DFT results

With r2SCAN, we obtain for Ta₇₅P₂₅ metallic glass (remark: a learned potential made the glass) an electronic DOS g(EF) of 0.54 per eV per atom and a γ_band of 1.6 ×10⁻⁴ k_B/K per atom.
Calculations on DyMn12 [I-4m2] with r2SCAN yield an electronic DOS g(EF) of 0.36 per eV per atom, a Sommerfeld parameter γ from the bare DOS at EF of 10.9 mJ/(mol K²), a crystallographic density Dx of 6.61 g cm⁻³ and a total mag. moment w/o 4f contribution of 0.00 μB per formula unit.
With r2SCAN, we obtain for Zr₆₄Si₃₆ metallic glass (at.%) (remark: a learned potential made the glass) an electronic DOS g(EF) of 0.71 per eV per atom and a γ_band of 2.0 ×10⁻⁴ k_B/K per atom.
With r2SCAN, we obtain for a-Ni₅₀B₄₀Mo₁₀ (remark: a learned potential made the glass) an electronic DOS g(EF) of 0.47 per eV per atom and a γ_band of 1.3 ×10⁻⁴ k_B/K per atom.
With r2SCAN, we obtain for amorphous Mo50Nb32Ni18 (remark: a learned potential made the glass; some cells are partly ordered) an electronic DOS g(EF) of 0.88 per eV per atom and a γ_band of 2.5 ×10⁻⁴ k_B/K per atom.
With r2SCAN, we obtain for Sm₄Fe₃B₆ [C2/m, monoclinic] an electronic DOS g(EF) of 0.27 per eV per atom, a Sommerfeld parameter γ from the bare DOS at EF of 8.5 mJ/(mol K²), a crystallographic density Dx of 7.40 g cm⁻³ and a total mag. moment w/o 4f contribution of 0.00 μB per formula unit.
Calculations on Zr₆₃Al₂₂Cu₁₅ metallic glass (at.%) with r2SCAN (remark: a learned potential made the glass) yield an electronic DOS g(EF) of 0.86 per eV per atom and a γ_band of 2.4 ×10⁻⁴ k_B/K per atom.
Calculations on Sm₂Co₅B₂ [Cmcm, orthorhombic] with r2SCAN yield an electronic DOS g(EF) of 0.56 per eV per atom, a Sommerfeld parameter γ from the bare DOS at EF of 11.88 mJ/(mol K²), a crystallographic density Dx of 9.03 g cm⁻³ and a total mag. moment w/o 4f contribution of 1.61 μB per formula unit.
Calculations on a-W₆₂Zr₂₁N₁₇ (at.%) with r2SCAN (remark: a learned potential made the glass; some cells are partly ordered) yield an electronic DOS g(EF) of 0.58 per eV per atom and a γ_band of 1.7 ×10⁻⁴ k_B/K per atom.
With r2SCAN, we obtain for Zr₅₁Ta₁₉Cu₁₀P₂₀ metallic glass (at.%) (remark: a learned potential made the glass) an electronic DOS g(EF) of 0.74 per eV per atom and a γ_band of 2.0 ×10⁻⁴ k_B/K per atom.
Calculations on W₇₇Cu₂₃ metallic glass (at.%) with r2SCAN (remark: a learned potential made the glass; some cells are partly ordered) yield an electronic DOS g(EF) of 0.62 per eV per atom and a γ_band of 1.8 ×10⁻⁴ k_B/K per atom.
With r2SCAN, we obtain for amorphous Ti60Ca40 (remark: a learned potential made the glass; the alloy has partly unmixed) an electronic DOS g(EF) of 1.2 per eV per atom and a γ_band of 3.4 ×10⁻⁴ k_B/K per atom.
With r2SCAN+U, we obtain for MnSn₂TeO₈ [Cmmm, orthorhombic] an electronic DOS g(EF) of 0.10 per eV per atom, a Sommerfeld parameter γ from the bare DOS at EF of 2.8 mJ/(mol K²), a crystallographic density Dx of 6.36 g cm⁻³ and a formation enthalpy with spin-orbit coupling of -1.701 eV per atom.
With r2SCAN, we obtain for W₅₈Al₂₁Zr₂₁ metallic glass (at.%) (remark: a learned potential made the glass) an electronic DOS g(EF) of 0.66 per eV per atom and a γ_band of 1.8 ×10⁻⁴ k_B/K per atom.
Calculations on ErCoSi [Pnma, orthorhombic] with r2SCAN yield an electronic DOS g(EF) of 0.65 per eV per atom, a Sommerfeld parameter γ from the bare DOS at EF of 4.59 mJ/(mol K²), a crystallographic density Dx of 8.69 g cm⁻³ and a total mag. moment w/o 4f contribution of 0.00 μB per formula unit.
With r2SCAN, we obtain for Zr₅₄Ti₂₄Ni₂₂ metallic glass (at.%) (remark: a learned potential made the glass) an electronic DOS g(EF) of 1.1 per eV per atom and a γ_band of 3.1 ×10⁻⁴ k_B/K per atom.
Calculations on Zr₇₉Si₂₁ metallic glass (at.%) with r2SCAN (remark: a learned potential made the glass) yield an electronic DOS g(EF) of 0.93 per eV per atom and a γ_band of 2.6 ×10⁻⁴ k_B/K per atom.
Calculations on Ni₆₀Nb₃₁Mo₉ metallic glass (at.%) with r2SCAN (remark: a learned potential made the glass) yield an electronic DOS g(EF) of 0.86 per eV per atom and a γ_band of 2.4 ×10⁻⁴ k_B/K per atom.
With r2SCAN, we obtain for Ni₆₀Nb₄₀ metallic glass (remark: a learned potential made the glass) an electronic DOS g(EF) of 0.89 per eV per atom and a γ_band of 2.5 ×10⁻⁴ k_B/K per atom.
Calculations on Sm₅Ir₂ [C2/c, monoclinic] with r2SCAN (remark: 4f levels left out) yield an electronic DOS g(EF) of 0.95 per eV per atom, a Sommerfeld parameter γ from the bare DOS at EF of 15.75 mJ/(mol K²), a crystallographic density Dx of 9.74 g cm⁻³ and a N(EF) with SOC of 0.96 per eV per atom.
With r2SCAN, we obtain for Dy₂Tl [Pmmn, orthorhombic] an electronic DOS g(EF) of 0.46 per eV per atom, a Sommerfeld parameter γ from the bare DOS at EF of 3.27 mJ/(mol K²), a crystallographic density Dx of 10.55 g cm⁻³, a total mag. moment w/o 4f contribution of 0.88 μB per formula unit and a formation enthalpy with spin-orbit coupling of -0.421 eV per atom.
Calculations on a-Mo₃₆Si₁₇N₄₇ (at.%) with r2SCAN (remark: a learned potential made the glass) yield an electronic DOS g(EF) of 0.29 per eV per atom and a γ_band of 0.83 ×10⁻⁴ k_B/K per atom.
Calculations on a-Mo₃₇W₁₃B₄₀N₁₀ (at.%) with r2SCAN (remark: a learned potential made the glass) yield an electronic DOS g(EF) of 0.41 per eV per atom and a γ_band of 1.15 ×10⁻⁴ k_B/K per atom.
With r2SCAN, we obtain for W₈₀Mo₂₀ metallic glass (remark: a learned potential made the glass; some cells are partly ordered) an electronic DOS g(EF) of 0.70 per eV per atom and a γ_band of 1.9 ×10⁻⁴ k_B/K per atom.